At the HSE06 level, K3VS4 (I-43m) shows a calculated least direct gap of 2.46 eV. According to HSE06, Pt2GaI5Cl2 (I41) has a calculated least direct gap of 1.91 eV. At the r²SCANh level, GaAl3P4 (P63mc) shows a calculated least direct gap of 2.29 eV, a density of 2.79 g/cm³ and an energy above competing phases of 10 meV/atom. According to HSE06, MgFe2O3 (P-3m1) has a calculated least direct gap of 3.09 eV and a density of 5.19 g/cm³. At the r²SCAN+U level, V<sub>2</sub>NaF<sub>6</sub> (P312) shows a calculated least direct gap of 0.37 eV. Experiment gives SnCl2 (Pnma) a band gap of 3.9 eV. At the HSE06 level, cotunnite-type SnCl<sub>2</sub> shows a calculated least direct gap of 4.16 eV. According to HSE06, PdTl<sub>2</sub>F<sub>4</sub> (P4/mmm) has a calculated least direct gap of 3.88 eV. At the HSE06 level, PdFrF<sub>3</sub> (R-3m) shows a calculated least direct gap of 3.77 eV, a density of 6.76 g/cm³ and an energy above competing phases of 46 meV/atom.